Calculated properties

Within r2SCAN+U, KNiCl3 in P63cm is found to have a calculated band gap of 3.41 eV.

Within the study of adsorption in HSE06+D4 (starting from r2SCAN+rVV10's structures), the (0001) surface of Y7Sb3Se6 in P-31m (slab: large) is found to have a HSE06-D4 adsorption energy of CO of -0.57 eV.

intermetallic MgPd<sub>4</sub>Pt<sub>3</sub> in #12 was studied in DFT (r2SCAN), where its unscreened Drude plasma frequency ħω_p equals 3.58 eV, its minimum unscreened plasma energy over polarizations equals 3.31 eV, its lowest plasmon frequency equals 23.50 eV, its localised surface plasmon Q factor (−ε<sub>1</sub>/ε<sub>2</sub>) for 633 nm light equals 0.68, its total solar absorptance of an opaque surface equals 29 % and its daylight transmission at 10 nm thickness equals 22 %.

Within DFT (r2SCAN), intermetallic Ba<sub>2</sub>PdAu<sub>3</sub>Sn<sub>4</sub> in #115 is found to have a mean atomic volume of 25.9 Å³/atom.

Within DFT-LDA, U2BiN2 in I4/mmm (+2.4% biaxial strain in the (001) plane, other dimensions held) is found to have a calculated band gap of 0.00 eV.

potassium lanthanum yttrium sulfide (K<sub>2</sub>LaYS<sub>4</sub>) in #10 was studied in hybrid DFT (HSE06), where its calculated band gap equals 3.32 eV.

Within r2SCAN + SOC, C17H15N3O4S in P-1 is found to have a SOC-corrected r2SCAN band gap of 2.19 eV.

Within DFT (r2SCAN), intermetallic BaSr<sub>4</sub>Ca<sub>3</sub> in #129 is found to have a mean atomic volume of 52.2 Å³/atom.

Tl<sub>3</sub>Dy<sub>2</sub>SbTe<sub>6</sub> in #12 was studied in r2SCAN+rVV10, where its electron mass 2° off the [10−1] direction equals 0.092 m_0, its electron mass 3° off the [101] direction equals 0.52 m_0 and its effective electron mass in the b direction equals 0.55 m_0.

Within DFT (r2SCAN), intermetallic Ti<sub>6</sub>AuIn in #200 is found to have a bulk elastic modulus of 125 GPa.

Within DFT (r2SCAN), Mg2IrH5 in I4mm is found to have an electron eff. mass (ab plane) of 0.63 m_0 and a m<sub>e</sub>*[001] of 0.41 m_0.

potassium cerium thorium selenide (K<sub>3</sub>Ce<sub>2</sub>ThSe<sub>6</sub>) in #12 was studied in r2SCAN+rVV10, where its mean atomic volume equals 30.8 Å³/atom.